Calculated properties

Mg7Sn [P-6m2] / SCAN / unit cell volume (Z = 1): 179.5 Å³
triclinic Ag<sub>2</sub>Se<sub>2</sub>O<sub>7</sub> [P-1, triclinic] / r²SCAN / volume of the conventional unit cell: 314.4 Å³ / number of formula units Z: 2
AuGaO2 [P63/mmc] / rev-vdW-DF2 / conventional cell volume: 99.41 Å³ / number of atoms in the cell: 8
monoclinic Li<sub>3</sub>Co<sub>2</sub>O<sub>5</sub> [C2, monoclinic] / r2SCAN+U / unit cell volume (Z = 4): 316.8 Å³